DFT results

With r2SCAN, we obtain for SrTa4S8 (C2/m, monoclinic) a net magnetic moment of 0.00 μB per formula unit.

Calculations on G-phase Zr6Co16Ge7 with r2SCAN yield a net moment m per formula unit of 0.00 Bohr magnetons.